## tetragonal ZnPbTe₂ (space group #115)
HISS results
unit cell volume: 292.2 Å³
number of formula units Z: 2

## tetragonal AuNi₂Zr₂ (space group #127)
r2SCAN results
cell volume V (10 atoms): 162.4 Å³